melt-quenched amorphous W₇₀C₃₀
functional: r2SCAN meta-GGA
remark: a learned potential made the glass; this method failed its lab check
combined electronic and vibrational thermal conductivity at 100 K: 1.99 W/(m·K)
combined electronic and vibrational thermal conductivity at 150 K: 2.82 W/(m·K)
combined electronic and vibrational thermal conductivity at 200 K: 3.61 W/(m·K)
combined electronic and vibrational thermal conductivity at 250 K: 4.39 W/(m·K)
combined electronic and vibrational thermal conductivity at 400 K: 6.70 W/(m·K)
combined electronic and vibrational thermal conductivity at 500 K: 8.25 W/(m·K)